r2SCAN and r2SCAN+rVV10 gives Ca(SCN)2·4H2O (P3221) an electronic dielectric constant of 2.68, a vibrational part of the static dielectric constant of 3.34, an index of refraction of 1.64, an optical birefringence of 0.005, a sub-bandgap reflectance of 0.058 and an electronic polarizability of 19.0 Å³ per formula unit.
r2SCAN predicts that Ca3Si2As4 (P21/c) has an electronic dielectric constant of 9.24, a vibrational part of the static dielectric constant of 5.90, an index of refraction of 3.04, an optical birefringence of 0.206, a sub-bandgap reflectance of 0.255 and an electronic polarizability of 37.5 Å³ per formula unit.
r2SCAN gives LiAlO2 (Ia-3d) an electronic dielectric constant of 2.35, a lowest optic-mode frequency ω_opt,min of 116 cm⁻¹, a highest phonon frequency at Γ with the non-analytical term correction of 952 cm⁻¹ and a 1/ε∞ − 1/ε_0 of 0.211.
r2SCAN and r2SCAN+rVV10 predicts that Li(NH3)BH4 (Pnma) (remark: has imaginary modes) has an electronic dielectric constant of 2.22, an index of refraction of 1.49, an optical birefringence of 0.038, a sub-bandgap reflectance of 0.039, an electronic polarizability of 6.01 Å³ per formula unit and a max. polar LO freq. of 3551 cm⁻¹.
B3LYP gives Ag2Al2SeS3 (C2) an electronic dielectric constant of 5.09, a wavenumber of the lowest optical phonon at the Γ point of 43 cm⁻¹ and a highest phonon frequency at Γ with the non-analytical term correction of 470 cm⁻¹.
r2SCAN+U and HSE06 predicts that MoO(PO4) (Pnma) has an electronic dielectric constant of 3.52, a vibrational part of the static dielectric constant of 4.63, an index of refraction of 1.88, an optical birefringence of 0.127, a sub-bandgap reflectance of 0.093 and an electronic polarizability of 9.77 Å³ per formula unit.
r2SCAN predicts that Cu2CdGeSe3S (Cm) has an electronic dielectric constant of 10.8, a vibrational part of the static dielectric constant of 2.81, an index of refraction of 3.29, an optical birefringence of 0.207, a sub-bandgap reflectance of 0.285 and an electronic polarizability of 32.5 Å³ per formula unit.
HSE06 gives P2Se2O9 (Cc) an electronic dielectric constant of 3.78, an index of refraction of 1.95, an optical birefringence of 0.150, a sub-bandgap reflectance of 0.103 and an electronic polarizability of 17.8 Å³ per formula unit.